At the r²SCAN level, Li6CaCl8 (Fm-3m) shows a mean electron mass of 0.94 electron masses.